Simulation summary

Task: estimate the DFT-HSE06 result for the (112) surface of SrBiSe2F (P4/nmm) (ending in SrSe over Bi, from the bulk band edges).
Answer: surface ionization potential (IP) 4.9 eV

Q: What does r2SCAN+D3(BJ) give for an isolated sheet of Po2Bi2S (parallel-stacked bilayer, Po on top of Bi)?
A: The ionization potential (IP) is 5.0 eV.

Q: What does DFT-HSE06 give for the LaNiBi (111) surface (F-43m, No. 216) (Bi termination above Ni, from the bulk band edges)?
A: The surface ionization potential (IP) is 5.0 eV.

Q: What does r2SCAN+rVV10 give for the Ga2Se5 (001) surface (C2/m, No. 12) (half a layer of Se termination above Se and GaSe, from the bulk band edges)?
A: The surface ionization potential (IP) is 5.7 eV.